| Compound | Symmetry | System | Method | Result | experiment |
|---|---|---|---|---|---|
| hexagonal lanthanum oxide | #164 | - | r²SCAN | static permittivity 26 | static permittivity = 30 (hexagonal) |
| Sc2CoSi | Amm2 | - | r²SCAN | electrons per atom (filled shells, Sc 3d) 1.9; band centre from the Fermi level (filled shells, Sc 3d) -1.72 eV; electrons per atom (filled shells, Co 3d) 7.9; band centre from the Fermi level (filled shells, Co 3d) -1.90 eV; electrons per atom (filled shells, Si 3p) 3.3; band centre from the Fermi level (filled shells, Si 3p) -2.84 eV | - |
| HfNi2As2 | P-3m1 | (11-20) surface, 7.9 Å film | vdW-DF-C09 | density of states within about 0.2 eV of the Fermi level 0.664 states/eV per atom | - |
| orthorhombic ScTi3V4W4B8C4 | #38 | - | PBEsol | shear modulus 185 GPa; Young's modulus 458 GPa | - |